Calculated properties

strontium digermanide in No. 166; r2SCAN; ρλ along the worst axis 109 ×10⁻¹⁶ Ω m²